We ran PET-OMat-S (machine-learned potential) on SrCaNi2Si2 (P4mm, tetragonal) (remark: doubtful: it relaxed to a cell whose proportions differ from the given one's by over 8%) and found that its volume of the conventional unit cell is 127.1 Å³ and its number of formula units Z is 1.
When TiP-type ZrAs (P63/mmc) is calculated with r²SCAN+rVV10, the volume of the conventional unit cell (Z = 4) is 162.6 Å³ and the volume per atom is 20.32 Å³.
When Au3Pd (I4/mmm) is calculated with GGA-PBEsol, the volume of the conventional unit cell is 130.6 Å³, the number of atoms in the cell is 8 and the volume per atom is 16.33 Å³.
When Ga4Al4Sb5As3 (P3m1, trigonal) is calculated with optPBE-vdW, the volume of the conventional unit cell is 446.8 Å³ and the number of atoms in the cell is 16.
We ran HSE on Zn2CdO3 (Cmc2_1, orthorhombic) and found that its volume of the conventional unit cell (24 atoms) is 317.1 Å³.
When BaZn3O4 (Cmmm) is calculated with N12, the volume of the conventional unit cell (Z = 2) is 246.9 Å³ and the volume per atom is 15.43 Å³.
We ran r²SCAN+U on γ-Ti3O5 (C2/c, monoclinic) and found that its volume of the conventional unit cell is 348.8 Å³, its number of atoms in the cell is 32 and its volume per atom is 10.90 Å³.
When PtCuAg2 (P4mm) is calculated with r²SCAN, the volume of the conventional unit cell is 61.04 Å³, the number of formula units Z is 1 and the volume per atom is 15.26 Å³.
We ran r²SCAN on ZrRhAu (I4mm, tetragonal) and found that its volume of the conventional unit cell is 105.6 Å³, its number of atoms in the cell is 6 and its volume per atom is 17.61 Å³.
We ran r²SCAN+rVV10 on Cs3Tl5 (C2/c) and found that its volume of the conventional unit cell is 1355 Å³, its number of formula units Z is 4 and its volume per atom is 42.33 Å³.
When 3C-SiC (F-43m, cubic) is calculated with PET-OMat-S (machine-learned potential), the volume of the conventional unit cell (8 atoms) is 83.82 Å³.
We ran PET-OMat-S (machine-learned potential) on Ir2RhAg (Pmm2, orthorhombic) and found that its volume of the conventional unit cell (Z = 1) is 60.41 Å³.
When Se7O6F30 (R-3, rhombohedral) is calculated with rVV10, the volume of the conventional unit cell (hexagonal axes, Z = 3) is 1649 Å³.
We ran r²SCAN+rVV10 on Bi24OsAs7S48 (P1, triclinic) and found that its volume of the conventional unit cell is 2037 Å³ and its number of formula units Z is 1.
When Zr3Al4C6 (R-3m, rhombohedral) is calculated with GGA-PBE, the volume of the conventional unit cell (hexagonal axes) is 478.5 Å³, the number of atoms in the cell is 39 and the volume per atom is 12.27 Å³.
When BeZn5S5Se (P3m1, trigonal) is calculated with GGA-PBEsol, the volume of the conventional unit cell is 227.2 Å³ and the number of atoms in the cell is 12.